First-principles data

Crystal, Symmetry, Theory, Remark, Net moment per formula unit [μB]
cubic CeSn, "Pm-3m, no. 221", r2SCAN meta-GGA, another spin order may be lower, 1.34
NaIrS2, R-3m, r2SCAN meta-GGA, -, 0.00
tetragonal AsBaFZn, "P4/nmm, no. 129", r2SCAN meta-GGA, -, 0.00
tetragonal CsO4Re, "I41/amd, no. 141", r2SCAN meta-GGA, -, 0.00
tetragonal STaW, "P4/nmm, no. 129", DFT (PBE), -, 0.00
orthorhombic GeO4Sr2, "Pnma, no. 62", r2SCAN meta-GGA, -, 0.00
L12 CrPd3, -, BLYP, not the ground state, 3.10
Mg2TeSe, Cmmm, HSE06+D3, -, 0.00
tetragonal CdFe6Ga, "P4/mmm, no. 123", optB86b-vdW, another spin order may be lower, 14.47
orthorhombic CrFeP, "Pnma, no. 62", r2SCAN meta-GGA, -, 0.00
tetragonal BaP2Pd2, "P4/mmm, no. 123", r2SCAN meta-GGA, -, 0.00
orthorhombic Ba2La2Mn4O11, "Pmmm, no. 47", r2SCAN+U, -, 0.00
LaPd3B, Pm-3m, r2SCAN meta-GGA, -, 0.00
tetragonal CoFeSiTi2, "P4/nmm, no. 129", r2SCAN meta-GGA, -, 0.31
monoclinic O6Pb2SbY, "C2/c, no. 15", DFT (PBE), -, 0.00
trigonal BaBi8O, "P-3m1, no. 164", r2SCAN meta-GGA, -, 0.00